| compound | space group | theory | first plasmon energy E$_p$ (best-conducting or mean polarisation) [eV] |
|---|---|---|---|
| Ga2 Y1 | P6/mmm | r²SCAN+rVV10, for the best-conducting or the mean polarisation | 14.16 |